| crystal | symmetry | system | functional | electronic band gap used (HSE06 hybrid functional, spin-orbit effects included) [eV] |
|---|---|---|---|---|
| bismuth(III) sulfide | #166 | temperature: 300, bands: hse06, carriers: electrons, doping: 19 | r²SCAN's bands fitted to HSE06's (with spin-orbit coupling) | 0.67 |
| ordered Mg0.4Zn0.6Se0.2S0.8 | #119 | - | r²SCAN's bands fitted to HSE06's (with spin-orbit coupling) | 3.47 |
| LiRhSeS | P3m1 | temperature: 300, bands: hse06, carriers: holes, doping: 19 | r²SCAN's bands fitted to HSE06's (with spin-orbit coupling) | 1.63 |